Simulation summary

Within r2SCAN, Nb4AlC3 (P63/mmc) is found to have a superconducting gap of 0.049 meV, a London penetration depth of 76 nm, a coherence length of 1300 nm, a Sommerfeld coefficient with phonon enhancement of 7.2 mJ/(K² mol of formula units), a states of both spins at Fermi level of 0.28 per eV per atom and a plasma energy of 3.1 eV.

Sc11Ir4Al9 (Cmmm) was studied in r2SCAN, where its reflectance (450 nm) equals 51 %, its reflectance (550 nm) equals 51 %, its reflectance (633 nm) equals 54 % and its reflectance (650 nm) equals 55 %.